Calculated properties

We ran hybrid DFT (HSE06) on Pr2MgGeO6 [#14] and found that its theoretical density is 6.79 g/cm^3 and its energy above the lowest-energy combination of other phases is -3 meV/atom. When PdCuAsSe [#129] is calculated with DFT (r2SCAN), the theoretical density is 6.104 g/cm^3, the ⟨dNN⟩ is 2.420 Å, the unit-cell parameter a is 4.479 Å, the c lattice constant is 8.785 Å and the ⟨d⟩ from the Se site to its 4 NNs is 2.439 Å. When Si0.79Al0.21O0.421N0.983 glass is calculated with r2SCAN+rVV10 (remark: a learned potential made the glass), the mass per unit volume is 2.93 g/cm^3. When ordered Ba0.5Ca0.5O2 [#2] is calculated with DFT (r2SCAN), the theoretical density is 4.43 g/cm^3, the energy above the lowest-energy combination of other phases is 72 meV/atom and the E_coh per atom is 4.63 eV/atom. We ran DFT (r2SCAN) on the scandium tin sulfide Sc2SnS4 [#12] and found that its theoretical density is 3.398 g/cm^3, its ⟨dNN⟩ is 2.587 Å, its unit-cell parameter a is 14.82 Å, its cell length b is 3.776 Å, its c lattice constant is 6.453 Å and its lattice angle β of the conventional cell is 114.2 degrees. We ran DFT (r2SCAN) on CaMg5Zn2 intermetallic [#71] and found that its theoretical density is 2.73 g/cm^3, its energy above the lowest-energy combination of other phases is 13 meV/atom, its E_coh per atom is 1.81 eV/atom and its electronic DOS g(EF) is 0.38 per eV per atom. When non-crystalline W58Ta37Y5 is calculated with DFT (r2SCAN) (remark: a learned potential made the glass; some cells are partly ordered), the mass per unit volume is 16.5 g/cm^3. We ran r2SCAN+rVV10 on Mg3Sb2As4 [R-3m] and found that its theoretical density is 4.81 g/cm^3, its energy above the lowest-energy combination of other phases is 53 meV/atom, its E_coh per atom is 2.98 eV/atom and its electronic DOS g(EF) is 0.16 per eV per atom. When Y2MgGa2 intermetallic [#127] is calculated with DFT (r2SCAN), the theoretical density is 4.87 g/cm^3, the energy above the lowest-energy combination of other phases is 18 meV/atom, the E_coh per atom is 3.77 eV/atom and the electronic DOS g(EF) is 0.57 per eV per atom. When the strontium bismuth antimonide SrBiSb [#11] is calculated with r2SCAN+rVV10, the theoretical density is 7.09 g/cm^3, the energy above the lowest-energy combination of other phases is 4 meV/atom, the E_coh per atom is 3.21 eV/atom and the electronic DOS g(EF) is 0.16 per eV per atom. When the lanthanum rhodium antimonide LaRhSb [#62] is calculated with DFT (r2SCAN), the theoretical density is 8.56 g/cm^3, the energy above the lowest-energy combination of other phases is -12 meV/atom, the E_coh per atom is 5.07 eV/atom and the electronic DOS g(EF) is 0.74 per eV per atom. We ran DFT (r2SCAN) on the calcium platinum silicide CaPt4Si2 [#62] and found that its theoretical density is 12.54 g/cm^3, its energy above the lowest-energy combination of other phases is 78 meV/atom, its E_coh per atom is 5.77 eV/atom and its electronic DOS g(EF) is 0.40 per eV per atom. When AlBr2I [#12] is calculated with HSE06+D3, the theoretical density is 4.219 g/cm^3, the ⟨dNN⟩ is 2.559 Å, the unit-cell parameter a is 6.400 Å, the cell length b is 11.66 Å, the c lattice constant is 6.842 Å and the lattice angle β of the conventional cell is 104.7 degrees. In experiments on NbN (Fm-3m), the density is 8.371 g/cm³ (NaCl type, 298 K, theoretical, from lattice constants) and the cohesive energy is 7.405 eV per atom (NaCl type). When the niobium nitride NbN [#225] is calculated with DFT (r2SCAN), the theoretical density is 8.27 g/cm^3, the energy above the lowest-energy combination of other phases is 229 meV/atom, the E_coh per atom is 6.70 eV/atom and the electronic DOS g(EF) is 0.44 per eV per atom. We ran DFT (r2SCAN) on TiW2Ni intermetallic [#129] and found that its theoretical density is 13.45 g/cm^3, its energy above the lowest-energy combination of other phases is 37 meV/atom, its E_coh per atom is 6.50 eV/atom and its electronic DOS g(EF) is 0.60 per eV per atom. In the lab, NiAl (Pm-3m) shows a density of 5.9 g/cm³ (B2). When B2 NiAl [#221] is calculated with DFT (r2SCAN), the theoretical density is 6.06 g/cm^3, the energy above the lowest-energy combination of other phases is -57 meV/atom, the E_coh per atom is 4.80 eV/atom and the electronic DOS g(EF) is 0.39 per eV per atom. When MnFe8 intermetallic [#139] is calculated with DFT (r2SCAN), the theoretical density is 7.79 g/cm^3. When VGa intermetallic [#123] is calculated with DFT (r2SCAN), the theoretical density is 6.98 g/cm^3. As measured, CaSiO3 (Pm-3m) has a density of 4.25 g/cm³ (perovskite). We ran DFT (PBEsol) on cubic CaSiO3 perovskite [Pm-3m] and found that its theoretical density is 4.24 g/cm^3 and its energy above the lowest-energy combination of other phases is 141 meV/atom. When the calcium tungsten oxide CaW6O12 [#148] is calculated with DFT (r2SCAN), the theoretical density is 9.30 g/cm^3, the energy above the lowest-energy combination of other phases is 76 meV/atom and the E_coh per atom is 6.57 eV/atom. When AlSbO3 [#148] is calculated with optB86b-vdW, the theoretical density is 4.62 g/cm^3 and the energy above the lowest-energy combination of other phases is 13 meV/atom. We ran DFT (r2SCAN) on non-crystalline Zr68Pt5Si8P19 (remark: a learned potential made the glass) and found that its density (d) is 6.650 g/cm^3, its average coordination number Z is 11.763, its average bond length is 3.053 Å and its energy of formation is -0.783 eV/atom. When the copper hafnium ruthenium sulfide Cu2HfRuS5 [#160] is calculated with r2SCAN+rVV10, the theoretical density is 5.92 g/cm^3, the energy above the lowest-energy combination of other phases is 88 meV/atom, the E_coh per atom is 4.95 eV/atom and the electronic DOS g(EF) is 0.39 per eV per atom. We ran DFT (r2SCAN) on Zr5Pb3O [P63/mcm] and found that its theoretical density is 9.84 g/cm^3, its energy above the lowest-energy combination of other phases is 39 meV/atom, its E_coh per atom is 5.32 eV/atom and its electronic DOS g(EF) is 0.60 per eV per atom.